At the DFT-r2SCAN level, Sc2CuGa (P4/mmm) shows a bulk modulus B_0 of 91 GPa. According to r2SCAN+rVV10, harmonic, CaPtGe2Te6 (R-3m) has a lowest zone-center optical phonon frequency from r2SCAN (imaginary modes shown as negative) of 22 cm⁻¹, a highest Γ-point phonon frequency without LO-TO splitting (r2SCAN) of 204 cm⁻¹, an ω_min at cell-doubling q-points (r2SCAN, negative if imaginary) of 13 cm⁻¹, a frequency of the leading phonon instability in r²SCAN (negative, 0 if no mode is unstable) of 0 cm⁻¹, a r²SCAN maximum phonon frequency ω_max of 206 cm⁻¹ and a r2SCAN phonon frequency averaged over all modes of 110 cm⁻¹. According to WC, t-zirconia ([001], [110] shear strain component = +0.75%) has a theoretical electronic band gap of 3.91 eV. Experimentally, unstrained ZrO2 (tetragonal, P42/nmc) has a band gap of 5.8 eV. According to DFT-r2SCAN, Ru2GaP (P4/mmm) has a number of electrons in occupied 3p states per P atom of 3.2 and a barycentre of the filled part of the P 3p band referenced to the Fermi energy of -6.00 eV. At the r2SCAN+rVV10 with HSE06 band edges level, PdS(100) on an InGaSb2(100) [zincblende (110)] substrate shows a valence-band edge of PdS above that of InGaSb2 of -1.04 eV and a conduction-band edge of PdS above that of InGaSb2 of -0.27 eV. At the DFT-r2SCAN level, La2PtCu3As4 (P-4m2) shows an average interband ε₂ between 800 and 2500 nm of 23. According to r2SCAN+rVV10, RbPbTbCl6 (P-31c) has a m_e* of 3.10 m_e. According to r2SCAN+rVV10, SrPb4S5 (Immm) has an electron effective mass along the b axis of 0.27 m_e, an electron effective mass along the a axis of 0.32 m_e and an effective mass of electrons along the crystallographic c axis of 1.6 m_e. According to DFT-r2SCAN, Ca3AlGe2 (Pnma) has an electric field gradient V_zz at Al of 1.00 ×10²¹ V/m², a η of the EFG at Al of 0.08, an abs(C_Q) for Al of 3.55 MHz and a highest NQR transition frequency for Al of 1.06 MHz. At the MACE-MPA-0 (machine-learned potential) level, Y5AsSe4 (Immm) (remark: without LO-TO splitting) shows a highest phonon wavenumber at q = 0 (without LO–TO splitting) of 191 cm⁻¹. At the r2SCAN+U level, Co(VO)2(PO4)2·4H2O (P-1) shows an abs(C_Q) for V of 13.4 MHz, a highest NQR transition frequency for V of 2.88 MHz, an electric field gradient V_zz at P of 0.81 ×10²¹ V/m² and a η of the EFG at P of 0.00. At the DFT-r2SCAN level, LiZnAcF6 (P312) shows a m_e* of 0.52 m_e. According to vdW-DF3-opt2, the (110) surface of VMo (Pm-3m) (10.7 Å film) has a surface formation energy of 3.01 J/m2. At the DFT-r2SCAN level, Co15Ni2Pb (Cmcm) shows a D_calc of 9.27 g/cc, a cohesive energy E_c of 4.59 eV/atom and a DOS at the Fermi level of 0.65 per eV per atom. At the DFT-r2SCAN level, a SrLaNi8B2(11-20) slab (P6/mmm) (without spin polarization) shows a work function Φ of 3.58 eV. According to DFT-HSE06, BeCdGe2P4 (I-4) has a net magnetic moment μ of 0.00 μB per atom. At the r2SCAN+rVV10 level, Cs2TlSbCl6 (Fm-3m) shows a distance to the convex hull of 35 meV per atom, a cohesive energy E_c of 3.10 eV/atom, a D_calc of 3.81 g/cc and a formation energy per atom including spin-orbit coupling of -1.623 eV/atom. According to DFT-r2SCAN, Zr4TiCo (P4/mcc) has an abs(C_Q) for Ti of 26.2 MHz, a highest NQR transition frequency for Ti of 5.62 MHz, an electric field gradient V_zz at Co of 1.32 ×10²¹ V/m², a η of the EFG at Co of 0.00, an abs(C_Q) for Co of 13.4 MHz and a highest NQR transition frequency for Co of 2.87 MHz. At the DFT-r2SCAN level, a nearest-neighbor Sr_La–Sr_La pair in A-lanthanum oxide (remark: the host may rearrange around Sr_La–Sr_La(+1); a lower state of Sr_La–Sr_La(+1) may be missing; the host may rearrange around Sr_La–Sr_La(0)) shows a charge-state transition level (1+/0) referenced to the VBM of -0.03 eV. At the r2SCAN shifted to the HSE06 gap level, Sr2Nb2O7 (Cmc21) shows an E_onset (direct absorption, α = 1/μm) of 4.79 eV, a theoretical absorption edge offset above E_g of 0.59 eV, an E_onset (direct absorption, α = 10/μm) of 5.08 eV, a direct absorption coefficient at 589 nm of 0.00 per μm and a photovoltaic efficiency limit of a 0.5 μm film from direct optical transitions of 0.0 %. According to r2SCAN and HSE06, GdY7O12 (I212121) has a wavenumber of the highest-lying longitudinal polar phonon of 628 cm⁻¹. According to DFT-HSE06, K4Tl3ScO8 (R-3m) has a theoretical electronic band gap of 2.26 eV. According to r2SCAN shifted to the HSE06 gap, Na3Mg2SbSe6 (C2/m) has a refractive index in the long-wavelength limit of 2.61, a high-frequency dielectric constant ε_∞ of 6.82, a RI at 589 nm of 2.63, an optical birefringence (λ → ∞) of 0.246, a birefringence at a wavelength of 589 nm of 0.246 and an E_onset (direct absorption, α = 1/μm) of 1.33 eV. According to PET-OMat-S (machine-learned potential), CaMgS2 (P4/mmm) (remark: without LO-TO splitting) has a highest phonon wavenumber at q = 0 (without LO–TO splitting) of 311 cm⁻¹.